First-principles data

Compound; Symmetry; Method; Result
Al3PAs2; I-4m2, tetragonal; PET-OMat-S (machine-learned potential); cell volume V (12 atoms) 271.3 Å³
chalcopyrite copper gallium diselenide; -; revPBE+D3; "volume of the conventional unit cell (Z = 4) 342.4 Å³; volume per atom 21.40 Å³"
monoclinic hafnium oxide; -; SevenNet-l3i5 (machine-learned potential); "volume of the unit cell 140.3 Å³; number of atoms in the cell 12"
ZnIn3AsTe4; P1, triclinic; DFT (r2SCAN); unit cell volume (9 atoms) 297.1 Å³
β-cristobalite silica; I-42d, tetragonal; hybrid DFT (HSE06); "cell volume V (Z = 4) 185.9 Å³; volume per atom 15.50 Å³"
MgHg4Se5; I-4m2, tetragonal; BLYP+D3(BJ); "unit cell volume 562.9 Å³; number of formula units Z 2; volume per atom 28.15 Å³"
MgZr5N6; C2/m, monoclinic; DFT (r2SCAN); "unit cell volume 283.2 Å³; number of atoms in the cell 24; volume per atom 11.80 Å³"
RePd2; Cmcm; hybrid DFT (HSE06); cell volume V (12 atoms) 173.3 Å³
Ba17Hf18N36; P4mm; DFT (r2SCAN); "unit cell volume 1289 Å³; number of atoms in the cell 71; volume per atom 18.15 Å³"
CaAuGa; Pnma; r2SCAN+rVV10; "conventional cell volume 250.6 Å³; number of atoms in the cell 12"
Cd2ZnHg3S5Te; P1, triclinic; PET-OMat-S (machine-learned potential); "unit-cell volume 323.1 Å³; number of formula units Z 1"
Au4Hg9; I-43m; DFT (r2SCAN); "volume of the conventional unit cell 1155 Å³; number of formula units Z 4"
Sr2SSe; P4/mmm, tetragonal; DFT (LDA); "unit cell volume 109.3 Å³; number of formula units Z 1"
Zr3N2; R-3m, rhombohedral; PET-MAD-S 1.6 (machine-learned potential); volume of the conventional unit cell (hexagonal axes, Z = 3) 224.8 Å³
Ca2Sb; I4/mmm; PET-OMAD-S (machine-learned potential); "unit-cell volume 365.3 Å³; number of formula units Z 4"
K3RbGe2As4; Cm, monoclinic; PET-MAD-S 1.6 (machine-learned potential); unit cell volume (20 atoms) 635.5 Å³
hexagonal ε-niobium nitride; -; DFT (r2SCAN); cell volume (8 atoms) 86.96 Å³
TiIr2; Fd-3m, cubic; MACE-MPA-0 (machine-learned potential); unit cell volume (Z = 8) 383.3 Å³
red lead; Pbam, orthorhombic; r2SCAN+rVV10; "cell volume (14 atoms) 230.6 Å³; volume per atom 16.47 Å³"
MgCd3OTe3; Pm; DFT-PBEsol; "cell volume (Z = 1) 222.5 Å³; volume per atom 27.81 Å³"
Li2BeSiSe4; I-4, tetragonal; PET-OMAD-S (machine-learned potential); "conventional cell volume 331.1 Å³; number of atoms in the cell 16"
CaZn2As2; P-3m1, trigonal; DFT (LDA); "volume of the conventional unit cell 97.75 Å³; number of formula units Z 1"
CaGa2Te4; Cccm, orthorhombic; DFT-PBEsol; unit cell volume (28 atoms) 844.9 Å³
Sr9P5N; Cm, monoclinic; PBE0; "unit cell volume (30 atoms) 918.1 Å³; volume per atom 30.60 Å³"
Li2GaAlSe4; I-42m, tetragonal; r2SCAN+D4+SOC; "unit-cell volume 362.3 Å³; number of atoms in the cell 16"
NaCl-type tin monosulfide; -; MACE-MPA-0 (machine-learned potential); unit-cell volume (Z = 4) 201.1 Å³
ThCr2Si2-type BaRh2As2; I4/mmm, tetragonal; PET-MAD-S 1.6 (machine-learned potential); "conventional cell volume (Z = 2) 214.9 Å³; volume per atom 21.49 Å³"
ZrMoSi; Pnma, orthorhombic; DFT (r2SCAN); "unit cell volume 202.3 Å³; number of formula units Z 4; volume per atom 16.86 Å³"
Si2CGe; P-6m2; DFT (LDA); "unit cell volume 76.93 Å³; number of atoms in the cell 4"
SO6I2; C2/c, monoclinic; PBE+D3(BJ); "volume of the conventional unit cell 593.4 Å³; number of atoms in the cell 36; volume per atom 16.48 Å³"
cesium tellurate; I4/mmm, tetragonal; mBEEF; "volume of the unit cell 267.4 Å³; number of formula units Z 2"
Na2BaP2; I4/mmm, tetragonal; PET-OMAD-S (machine-learned potential); "volume of the unit cell 243.3 Å³; number of formula units Z 2"